Calculated properties

formula  symmetry  case  theory  result
Sr₃La(CN₂)₂F₅  Cm, #8  yttrium on the strontium site (Y(Sr))  the study of a defect in HSE06 (in r2SCAN+rVV10's lattice)  depth of the deepest CTL from the closest band edge (HSE06 hybrid functional) 1.06 eV; HSE06 donor transition level of the dopant below the conduction-band minimum 1.06 eV
Mg₆Se₅S  C2/m, #12  antimony on the magnesium site (Sb(Mg))  the study of a defect in HSE06 (with r2SCAN's lattice and size correction)  depth of the deepest CTL from the closest band edge (HSE06 hybrid functional) 0.22 eV